Computed values

formula	space group	method	remark	result
Rb₂TaSbO₆	Fm-3m, #225	r2SCAN	-	volume of the unit cell 520.4 Å³; number of atoms in the cell 40
magnesium silicon nitride	P3m1, #156	PBE+D3(BJ)	-	unit cell volume 43.13 Å³; number of formula units Z 1
Hg3ZnSeTe3	R3m	AM05	-	unit cell volume (hexagonal axes) 746.6 Å³; number of formula units Z 3
titanium dioxide	P4₂/nmc, #137	PBE	-	unit cell volume 61.15 Å³; number of atoms in the cell 6
Ag₃Zn₂	C2/m, #12	PBEsol	-	unit cell volume (Z = 2) 154.8 Å³
Sn₅C₄O	R-3m, #166	HSE06	-	cell volume V (hexagonal axes) 413.5 Å³; number of atoms in the cell 30
Fe₂Al	P-3m1, #164	HSE06	-	unit cell volume (Z = 1) 38.46 Å³; volume per atom 12.82 Å³
Rb₅UTe₅	C2/m, #12	r²SCAN+rVV10	-	conventional cell volume (22 atoms) 1013 Å³; volume per atom 46.06 Å³
Ca3BN2Br3	R32	PET-MAD-S 1.6 (machine-learned potential)	-	unit cell volume (hexagonal axes, 108 atoms) 2686 Å³
Rb4Be3O5	C2/c	r2SCAN	-	unit cell volume 784.8 Å³; number of atoms in the cell 48
Ta₅In₃	Cmmm, #65	HSE06	-	cell volume V 303.4 Å³; number of formula units Z 2
WCrO₆	Amm2, #38	WC	doubtful	unit cell volume 214.5 Å³; number of formula units Z 2
Li₅PS₄F₂	Amm2, #38	r2SCAN	-	volume of the unit cell (Z = 2) 358.1 Å³
SrCuPb	P63/mmc	HSE06	doubtful: it relaxed to a cell whose proportions differ from the given one's by over 8%	volume of the conventional unit cell (6 atoms) 170.5 Å³
YHg	Fm-3m, #225	PET-OMat-S (machine-learned potential)	-	unit cell volume (8 atoms) 234.6 Å³; volume per atom 29.32 Å³
YNi₃Sn₂	P-62m, #189	r2SCAN	-	unit cell volume 310.7 Å³; number of formula units Z 3
CdHg2STe2	P3m1	LDA	-	volume of the unit cell 181.7 Å³; number of atoms in the cell 6; volume per atom 30.29 Å³
CuSc₃O₅	Pmn2₁, #31	r2SCAN	-	unit cell volume 220.0 Å³; number of atoms in the cell 18
ScGa3Se4Te2	C2	BEEF-vdW	-	cell volume 540.1 Å³; number of atoms in the cell 20
BaIr₂Si₂	I4/mmm, #139	SevenNet-l3i5 (machine-learned potential)	-	conventional cell volume (Z = 2) 206.3 Å³
AgC4As3	Ima2	r²SCAN+D3(BJ)	-	unit cell volume 552.2 Å³; number of formula units Z 4
BaPbScNbO₆	R3, #146	PBEsol	-	volume of the unit cell (hexagonal axes, Z = 3) 406.6 Å³
Sr2HfSiO6	Fm-3m	r2SCAN	-	volume of the unit cell (40 atoms) 463.5 Å³
Cs3Be2AsS2	C2/m	HSE06+D3	-	volume of the conventional unit cell 851.5 Å³; number of formula units Z 4